First-principles data

Calculations on Zr<sub>3</sub>TiAu<sub>4</sub>Al<sub>4</sub> intermetallic (space group C2/m) with EAM (force field) (remark: doubtful: it relaxed to a cell whose proportions differ from the given one's by over 8%) yield a volume of the unit cell (24 atoms) of 464.4 Å³ and a volume per atom of 19.35 Å³.
With PBEsol, we obtain for SrCo2GeSi (space group I4mm) a volume of the unit cell of 163.9 Å³, a number of formula units Z of 2 and a volume per atom of 16.39 Å³.
Calculations on calcium platinum phosphide (CaPtP) (space group P6<sub>3</sub>/mmc) with SevenNet-l3i5 (machine-learned potential) yield a volume of the unit cell (6 atoms) of 121.9 Å³.
Calculations on wurtzite ZnO with PBEsol yield a volume of the unit cell of 47.11 Å³ and a number of formula units Z of 2.
Calculations on lanthanum rhodium boride (LaRh<sub>3</sub>B<sub>2</sub>) (space group P6/mmm) with r2SCAN yield a volume of the unit cell (6 atoms) of 81.84 Å³ and a volume per atom of 13.64 Å³.
Calculations on lead indium oxide (Pb<sub>2</sub>In<sub>2</sub>O<sub>5</sub>) (space group Immm) with SevenNet-l3i5 (machine-learned potential) yield a volume of the unit cell of 452.5 Å³, a number of atoms in the cell of 18 and a volume per atom of 25.14 Å³.
With PBE+D3(BJ), we obtain for Sn<sub>2</sub>CS<sub>2</sub> (space group I4/mmm) a volume of the unit cell of 178.6 Å³, a number of formula units Z of 2 and a volume per atom of 17.86 Å³.
Calculations on cesium thallium fluoride (Cs<sub>2</sub>TlF<sub>6</sub>) (space group Fm-3m) with r2SCAN yield a volume of the unit cell of 773.3 Å³, a number of atoms in the cell of 36 and a volume per atom of 21.48 Å³.
Calculations on Ge<sub>3</sub>Sn<sub>5</sub> (space group R3m) with HSE06 yield a volume of the unit cell (hexagonal axes) of 734.2 Å³ and a number of formula units Z of 3.
Calculations on lanthanum niobium oxide (LaNbO<sub>4</sub>) (space group Cmc2<sub>1</sub>) with B3LYP yield a volume of the unit cell of 338.5 Å³ and a number of atoms in the cell of 24.
With PBEsol, we obtain for AuCuGaAl (space group F-43m) a volume of the unit cell of 239.0 Å³ and a number of atoms in the cell of 16.
Calculations on La<sub>2</sub>Cu<sub>2</sub>Sn intermetallic (space group Immm) with HISS+SOC yield a volume of the unit cell (10 atoms) of 241.2 Å³ and a volume per atom of 24.12 Å³.
Calculations on zinc-blende GaN (space group F-43m) with HSE06 yield a volume of the unit cell (8 atoms) of 90.94 Å³.
With Stillinger-Weber (force field), we obtain for Cd<sub>2</sub>Zn<sub>2</sub>S<sub>3</sub>Se (space group Pmm2) a volume of the unit cell of 183.5 Å³ and a number of formula units Z of 1.
Calculations on lead lutetium copper sulfide (PbLuCuS<sub>3</sub>) (space group Cmcm) with r2SCAN+rVV10 yield a volume of the unit cell of 494.6 Å³, a number of formula units Z of 4 and a volume per atom of 20.61 Å³.
With r2SCAN, we obtain for Nb<sub>2</sub>BS (space group P6<sub>3</sub>/mmc) a volume of the unit cell (Z = 2) of 113.7 Å³.